Computed values

With r²SCAN, we obtain for Li3MnU3S8 in R-3m an energy above hull of 50 meV/atom, a cohesive energy of 4.83 eV/atom, a states at Fermi level of 0.25 per eV per atom, an unenhanced Sommerfeld coefficient of 8.8 mJ/(mol K²), a density of 5.34 g/cm³ and a formation energy with spin-orbit coupling of -1.625 eV/atom. With r²SCAN, we obtain for MgZr2As2 in P4/mbm an energy above hull of 106 meV/atom, a cohesive energy of 4.73 eV/atom, a states at Fermi level of 0.29 per eV per atom, an unenhanced Sommerfeld coefficient of 3.35 mJ/(mol K²) and a density of 6.09 g/cm³. Calculations on TiCoGe in P-62m with r²SCAN yield an energy above hull of 61 meV/atom, a cohesive energy of 4.94 eV/atom, a states at Fermi level of 0.33 per eV per atom, an unenhanced Sommerfeld coefficient of 2.31 mJ/(mol K²) and a density of 7.36 g/cm³. Calculations on hexagonal Zr₂Ni₁₂P₇ in P6̄ with r²SCAN yield an energy above hull of 1 meV/atom, a cohesive energy of 5.11 eV/atom, a states at Fermi level of 0.35 per eV per atom, an unenhanced Sommerfeld coefficient of 17.2 mJ/(mol K²) and a density of 7.42 g/cm³. Calculations on tetragonal La₂MgRh₃Ga₄ in P4̄m2 with r²SCAN yield an energy above hull of 83 meV/atom, a cohesive energy of 4.45 eV/atom, a states at Fermi level of 0.72 per eV per atom, an unenhanced Sommerfeld coefficient of 17.0 mJ/(mol K²) and a density of 7.55 g/cm³. Calculations on orthorhombic Sr₂MgIn₃ in Fmmm with r²SCAN yield an energy above hull of 39 meV/atom, a cohesive energy of 2.57 eV/atom, a states at Fermi level of 0.32 per eV per atom, an unenhanced Sommerfeld coefficient of 4.62 mJ/(mol K²) and a density of 4.97 g/cm³. Calculations on rhombohedral V₆Fe₇ in R3̄m with r²SCAN yield an energy above hull of 126 meV/atom, a cohesive energy of 4.66 eV/atom, a states at Fermi level of 0.86 per eV per atom, an unenhanced Sommerfeld coefficient of 26.3 mJ/(mol K²) and a density of 7.22 g/cm³. Calculations on hexagonal SmRh₆Ge₄ in P6̄m2 with r²SCAN yield an energy above hull of 0.0 meV/atom, a states at Fermi level of 0.35 per eV per atom, an unenhanced Sommerfeld coefficient of 9.0 mJ/(mol K²) and a density of 10.32 g/cm³.